Simulation summary

monoclinic O5 Sn1 W1 (Cc), uniaxial strain ∥ [010]: -3%, transverse dimensions constant
functional: HSE06@PBE
calculated band gap Eg: 3.4 eV

LuOF (P4/nmm)
functional: HSE06
calculated band gap Eg: 6.2 eV

Na2LiSb (P63mc)
functional: GW (G₀W₀@PBE)
calculated band gap Eg: 1.4 eV

rhombohedral Mg1 Ni3 O6 (R3)
functional: r2SCAN+U
calculated band gap Eg: 1.1 eV